CaSi(PO4)2 (space group C2/m) was studied in r²SCAN shifted to the HSE06 gap, where its refractive index at long wavelengths equals 1.64, its electronic permittivity equals 2.70, its refractive index at 589 nm equals 1.65, its birefringence at long wavelengths equals 0.029, its birefringence at 589 nm equals 0.030 and its Abbe number equals 87. Within DFT-r2SCAN, BaRh2GaGe (space group I4mm) is found to have an interband ε2 (3 eV) of 10 and an interband ε2 (5 eV) of 5.2. ordered Ba0.5Ca0.5TiO3 (space group Pmm2) ((100)-plane biaxial strain: -2.4%) was studied in GW (G0W0@r²SCAN), where its calculated smallest direct gap equals 3.676 eV. Electron transport in antiperovskite Er3AlC was studied in r²SCAN + SOC (remark: The undoped crystal's own electrons and holes change the coefficient by 10 μV/K or more up to 10²⁰ per cm³ at 300 K, up to 10²⁰ at 600 K and up to 10²¹ at 900 K, and the second set's often at heavier doping and lower temperature too. Those values hang on the overlap, and on giving electrons and holes the same relaxation time. r2SCAN can close a real gap. In the DFT code and without spin-orbit coupling, HSE06 gives these bands no gap), where its Seebeck coefficient at 600 K (doping 1e+18 per cm³) equals -33 μV/K, its Seebeck coefficient at 600 K (doping 1e+19 per cm³) equals -34 μV/K, its Seebeck coefficient at 600 K (doping 1e+20 per cm³) equals -46 μV/K and its Seebeck coefficient at 600 K (doping 1e+21 per cm³) equals -59 μV/K.